Calculated properties

Crystal & Symmetry & System & Theory & Total magnetic moment of the cell with one extra Cu atom relative to the pristine cell [Bohr magnetons] \\
\hline
In2Se2S & I41md, tetragonal & Cu at an interstitial site (Cu_i) & r²SCAN+rVV10 & 0.00 \\